CsKAgF<sub>6</sub> [C2]
functional: r2SCAN
theoretical energy band gap: 0.70 eV

Mg7Si4O14(OH)2 [C2]
functional: optB86b-vdW
theoretical energy band gap: 4.49 eV

HoB [Cmcm]
functional: optB86b-vdW
remark: 4f levels left out
theoretical energy band gap: 0.00 eV

VIrSn [F-43m]
functional: r2SCAN
theoretical energy band gap: 0.55 eV

TlTaSe<sub>3</sub> [Pnma]
functional: HISS
theoretical energy band gap: 1.14 eV

BaHfSe<sub>3</sub> [C2/c]
functional: r²SCAN+rVV10
theoretical energy band gap: 0.19 eV

(NH<sub>4</sub>)<sub>2</sub>VOF<sub>4</sub>·H<sub>2</sub>O [P2<sub>1</sub>/c]
functional: HSE06
theoretical energy band gap: 4.46 eV

LaPdGaSi [R3m]
functional: HSE06
theoretical energy band gap: 0.00 eV

Ba<sub>6</sub>SSe<sub>3</sub>Te<sub>2</sub> [C2/m]
functional: AM05
theoretical energy band gap: 1.74 eV

AlB7P6As2 [P3m1]
functional: HSEsol
theoretical energy band gap: 0.00 eV

RhPuF<sub>6</sub> [R-3]
functional: HSE06
theoretical energy band gap: 2.54 eV

Cs<sub>2</sub>PtI<sub>4</sub> [P4/mmm]
functional: HSE06
theoretical energy band gap: 2.43 eV